When hexagonal BaPdPtAu3 (No. 187) is calculated with r2SCAN, the nearest neighbours (Pd–Au) is 2.78 Å, the nearest neighbours (Pt–Au) is 2.78 Å and the nearest neighbours (Ba–Pd) is 3.28 Å.
When orthorhombic Ag2TeSe4 (No. 55) is calculated with r2SCAN+rVV10, the nearest neighbours (Se–Se) is 2.30 Å, the nearest neighbours (Te–Se) is 2.72 Å and the nearest neighbours (Ag–Se) is 2.73 Å.
When cubic CuZnCr4Se8 (No. 216) is calculated with r2SCAN, the nearest neighbours (Cu–Se) is 2.40 Å, the nearest neighbours (Zn–Se) is 2.43 Å and the nearest neighbours (Cr–Se) is 2.52 Å.
We ran r2SCAN on triclinic Ca3Mg5Si8O24 (No. 1) and found that its nearest neighbours (Si–O) is 1.58 Å, its nearest neighbours (Mg–O) is 2.01 Å and its nearest neighbours (Ca–O) is 2.28 Å.
When cubic CrFe7 (No. 225) is calculated with r2SCAN, the nearest neighbours (Cr–Fe) is 2.58 Å and the nearest neighbours (Fe–Fe) is 2.58 Å.
We ran r2SCAN on orthorhombic SrCa5 (No. 38) and found that its nearest neighbours (Sr–Sr) is 4.00 Å.
When orthorhombic La2Rh4PtB4 (No. 69) is calculated with r2SCAN, the nearest neighbours (Rh–B) is 2.13 Å, the nearest neighbours (Pt–B) is 2.22 Å and the nearest neighbours (La–B) is 3.04 Å.
We ran r2SCAN on monoclinic potassium gadolinium double tungstate and found that its nearest neighbours (W–O) is 1.78 Å, its nearest neighbours (Gd–O) is 2.34 Å and its nearest neighbours (K–O) is 2.66 Å.
We ran r2SCAN on orthorhombic Y6Ni2Pd (No. 71) and found that its nearest neighbours (Ni–Ni) is 2.24 Å, its nearest neighbours (Y–Ni) is 2.70 Å and its nearest neighbours (Y–Pd) is 2.98 Å.
We ran r2SCAN on tetragonal Co4NiRhIr2 (No. 123) and found that its nearest neighbours (Co–Ir) is 2.56 Å, its nearest neighbours (Co–Ni) is 2.56 Å and its nearest neighbours (Co–Rh) is 2.61 Å.
We ran r2SCAN+rVV10 on tetragonal La4SnP2 (No. 122) and found that its nearest neighbours (La–P) is 2.97 Å and its nearest neighbours (La–Sn) is 3.18 Å.
We ran r2SCAN on hexagonal Ni6Ge2P (No. 189) and found that its nearest neighbours (Ni–P) is 2.22 Å and its nearest neighbours (Ni–Ge) is 2.32 Å.
When monoclinic AgV3O8 (No. 11) is calculated with r2SCAN, the nearest neighbours (V–O) is 1.60 Å and the nearest neighbours (Ag–O) is 2.34 Å.
When Na2BaInF8 (P2/m) is calculated with r2SCAN, the nearest neighbours (F–F) is 1.96 Å, the nearest neighbours (In–F) is 2.04 Å, the nearest neighbours (Na–F) is 2.21 Å and the nearest neighbours (Ba–F) is 2.57 Å.
When rhombohedral Pa4CmO10 (No. 166) is calculated with r2SCAN, the nearest neighbours (Pa–O) is 2.18 Å and the nearest neighbours (Cm–O) is 2.42 Å.
When Mg2VIr3 (Cmmm) is calculated with r2SCAN, the nearest neighbours (V–Ir) is 2.56 Å and the nearest neighbours (Mg–Ir) is 2.62 Å.
We ran r2SCAN+rVV10 on monoclinic Sr2SnTe2S2 (No. 11) and found that its nearest neighbours (Sn–S) is 2.43 Å, its nearest neighbours (Sn–Te) is 2.68 Å and its nearest neighbours (Sr–S) is 3.05 Å.
When YTeI (Pmmn) is calculated with r2SCAN+rVV10, the nearest neighbours (Y–I) is 3.03 Å and the nearest neighbours (Y–Te) is 3.05 Å.
We ran r2SCAN on hexagonal Ba2BiRuO6 (No. 194) and found that its nearest neighbours (Ru–O) is 1.88 Å, its nearest neighbours (Bi–O) is 2.14 Å and its nearest neighbours (Ba–O) is 2.87 Å.
When monoclinic Zr3Rh4As4 (No. 6) is calculated with r2SCAN, the nearest neighbours (Rh–As) is 2.43 Å and the nearest neighbours (Zr–As) is 2.68 Å.
When tetragonal RhPdZnSn (No. 119) is calculated with r2SCAN, the nearest neighbours (Pd–Zn) is 2.73 Å, the nearest neighbours (Rh–Sn) is 2.73 Å and the nearest neighbours (Rh–Zn) is 2.73 Å.
We ran r2SCAN on trigonal ScHf3N2 (No. 164) and found that its nearest neighbours (Hf–N) is 2.24 Å and its nearest neighbours (Sc–N) is 2.26 Å.
We ran r2SCAN+rVV10 on rhombohedral Rb2CdU3S8 (No. 160) and found that its nearest neighbours (Cd–S) is 2.68 Å, its nearest neighbours (U–S) is 2.70 Å and its nearest neighbours (Rb–S) is 3.12 Å.
When monoclinic Mo2NCl8 (No. 13) is calculated with r2SCAN+U+rVV10, the nearest neighbours (Mo–N) is 1.67 Å and the nearest neighbours (Mo–Cl) is 2.25 Å.
When triclinic C13H11CdNO7 (No. 2) is calculated with r2SCAN+rVV10, the nearest neighbours (H–O) is 0.98 Å, the nearest neighbours (H–C) is 1.08 Å, the nearest neighbours (C–O) is 1.25 Å, the nearest neighbours (C–C) is 1.36 Å, the nearest neighbours (N–C) is 1.36 Å and the nearest neighbours (Cd–O) is 2.23 Å.
We ran r2SCAN on orthorhombic VFeCoPt (No. 47) and found that its nearest neighbours (Fe–Pt) is 2.62 Å and its nearest neighbours (V–Co) is 2.62 Å.
We ran r2SCAN+U on tetragonal BaLaTi2O5 (No. 123) and found that its nearest neighbours (Ti–O) is 2.00 Å, its nearest neighbours (La–O) is 2.63 Å and its nearest neighbours (Ba–O) is 2.82 Å.
We ran r2SCAN on monoclinic Pt3In5Sn (No. 15) and found that its nearest neighbours (Pt–Sn) is 2.74 Å and its nearest neighbours (Pt–In) is 2.76 Å.
We ran r2SCAN on cubic MnPdTe (No. 216) and found that its nearest neighbours (Mn–Pd) is 2.74 Å and its nearest neighbours (Pd–Te) is 2.74 Å.
When monoclinic YSc2Mg8 (No. 12) is calculated with r2SCAN, the nearest neighbours (Mg–Mg) is 2.98 Å, the nearest neighbours (Sc–Mg) is 3.05 Å and the nearest neighbours (Y–Mg) is 3.17 Å.
When trigonal LiLaPd2Ge2 (No. 164) is calculated with r2SCAN, the nearest neighbours (Pd–Ge) is 2.51 Å, the nearest neighbours (Li–Pd) is 2.66 Å and the nearest neighbours (La–Ge) is 3.16 Å.
When monoclinic Hg2VO3(PO4) (No. 8) is calculated with r2SCAN, the nearest neighbours (P–O) is 1.53 Å, the nearest neighbours (V–O) is 1.69 Å and the nearest neighbours (Hg–O) is 2.21 Å.